| crystal | space group | method | remark | result |
|---|---|---|---|---|
| Fe2TeSe6 | P4_2/mnm | HSEsol | another spin order may be lower | total magnetization 5.80 μB per formula unit |
| Sn2HfO6 | Pmmm | r2SCAN | - | net magnetic moment 0.00 μB per formula unit |
| BiPbO2Br | P3m1 | r2SCAN | - | magnetic moment 0.00 μB/formula unit |
| demicheleite-(Br) (BiSBr) | - | r²SCAN+D3 | - | total magnetic moment 0.00 μB/formula unit |
| TcK2I6 | Fm-3m | r2SCAN | - | magnetic moment per formula unit 0.00 μB |
| GaZr3O | Cmcm | r2SCAN | - | total magnetic moment 0.00 μB/formula unit |
| Y2Po3 | Fddd | r2SCAN | - | total magnetic moment 0.00 μB per formula unit |
| AgYTe2 | P-42_1m | r²SCAN+rVV10 | - | magnetic moment 0.00 μB/formula unit |
| TaSe4 | C2/m | r²SCAN+rVV10 | - | magnetic moment 0.00 μB/formula unit |
| Th2K2S5 | Cmce | r²SCAN+rVV10 | - | total magnetic moment 0.00 μB/formula unit |
| ReK2F8 | Pnma | r²SCAN+rVV10 | the magnetic order is undecided | M_tot per f.u. 1.00 μB |
| ZnMgTeSe | R3m | HSE06 | - | magnetic moment 0.00 μB/formula unit |
| Fe2CaO4 | Cmcm | r²SCAN+U | - | net moment 0.00 μB/formula unit |
| SrC3Br | P21/m | r2SCAN | - | net magnetic moment 0.00 μB per formula unit |
| Li2MoCl6 | R-3 | r²SCAN+U+rVV10 | - | total spin moment 2.00 μB per formula unit |
| Sr2CuH2Se4O12 | P-1 | r²SCAN+U | - | total magnetization 0.00 μB per formula unit |